{"compound": "Sc2ZrCu4Si4", "space_group": "Immm", "method": "r²SCAN", "bulk resistivity times mean free path along the axis where the product is largest [×10⁻¹⁶ Ω m²]": 28.7}
{"compound": "rock-salt HgSe", "space_group": "Fm-3m", "method": "DFT-LDA", "formation energy per atom [eV/atom]": -0.1, "measured": "HgSe (F-43m): formation enthalpy = -10.35 kcal/mol (298 K)"}
{"compound": "AtLi₁₀N₃", "space_group": "P6̄m2", "method": "r²SCAN", "hole effective mass m_h* in the (001) plane [m0]": 1.6, "hole effective mass along the c axis [m0]": 3.1}
{"compound": "In2Ga3", "space_group": "Fdd2", "method": "r²SCAN", "L* value": 94, "a*": 0.00, "colour coordinate b*": 0.00, "C*": 0.00}
{"compound": "TlAt", "space_group": "Fm-3m", "system": "(001) surface, 14.0 Å film", "method": "HSE", "surface electron affinity χ [eV]": 2.9}
{"compound": "Na3Sr2PaO6", "space_group": "C2/m", "method": "r²SCAN", "effective mass of electrons at an angle of 6° to the crystallographic a axis [m0]": 13, "electron m* (∥ b) [m0]": 17, "electron mass 6° off the ab-plane normal [m0]": 44}
{"compound": "α-dicalcium pyrophosphate", "method": "r²SCAN", "remark": "elastically unstable", "single-crystal elastic constant C44 [GPa]": 43.8, "single-crystal elastic constant C55 [GPa]": 27.5, "single-crystal elastic constant C66 [GPa]": 0.1, "single-crystal elastic constant C15 [GPa]": 16.5, "single-crystal elastic constant C25 [GPa]": -4.4, "single-crystal elastic constant C35 [GPa]": 18.1}
{"compound": "CuN₂Zr₄", "space_group": "Cmcm", "method": "r²SCAN", "interband contribution to ε_2 at 3 eV": 11, "interband contribution to ε_2 at 5 eV": 8.1}
{"compound": "Mg₆O₈Ti", "space_group": "Fm3̄m", "system": "Cl-for-O substitution, site 24e at 0.23 0 0, in the growth that favours it most", "method": "r2SCAN with HSE06 band edges", "defect formation energy E^f for a mid-gap Fermi level [eV]": 0.59}
{"compound": "gamma2-Al₈Cr₅", "method": "HSE", "calculated electronic band gap [eV]": 0.0}
{"compound": "AuGePr", "space_group": "P6₃mc", "system": "conduction electrons", "method": "HSE", "maximum power factor divided by relaxation time at 300 K [×10¹⁰ W/(m K² s)]": 3.2, "maximum power factor divided by relaxation time at 600 K [×10¹⁰ W/(m K² s)]": 9.8, "maximum power factor divided by relaxation time at 900 K [×10¹⁰ W/(m K² s)]": 12}
{"compound": "Al₁₂IrY₄", "space_group": "Im3̄m", "method": "r²SCAN", "bulk modulus K [GPa]": 92}
{"compound": "AcN₄VZn₂", "space_group": "I4̄2m", "system": "+2% uniaxial strain along [001]", "method": "r²SCAN", "average strain perpendicular to the loading direction [%]": -0.585}
{"compound": "In₃Ir₂Mg₃Ru", "space_group": "P6̄2m", "method": "PBEsol+DMFT", "largest local d moment surviving at long times in the paramagnet [μ_B]": 0.230, "maximum instantaneous local moment of a d shell [μ_B]": 1.323, "QP mass enhancement": 1.104}
{"compound": "CrPdTe₆", "space_group": "P1̄", "method": "r2SCAN+rVV10", "Cr quadrupolar coupling magnitude [MHz]": 8.22, "Cr NQR frequency ν_NQR (highest line) [MHz]": 4.35}
{"compound": "C₅Ta₄Zr (110) surface", "space_group": "I4/mmm", "system": "9.0 Å film", "method": "GGA-PBEsol", "surface energy σ [J/m2]": 1.7}